First-principles data

[r2SCAN+rVV10] HfSeS/ZrSeS vdW heterojunction: interlayer binding energy per unit area = 13.48 meV Å⁻², vdW gap width = 3.307 Å, dipole-induced potential step at the interface = -0.024 eV
[r2SCAN+rVV10] MoTeS/PtTe2 vdW heterojunction (remark: unreliable, as it has next to no gap): interlayer binding energy per unit area = 16.7 meV Å⁻², vdW gap width = 3.51 Å, dipole-induced potential step at the interface = 0.306 eV
[r2SCAN+rVV10] MoTe2 on GeSe: interlayer binding energy per unit area = 20.21 meV Å⁻², vdW gap width = 3.524 Å, dipole-induced potential step at the interface = -0.084 eV
[r2SCAN+rVV10] SrFI on PdSe2: interlayer binding energy per unit area = 10.4 meV Å⁻², vdW gap width = 3.55 Å, dipole-induced potential step at the interface = -0.110 eV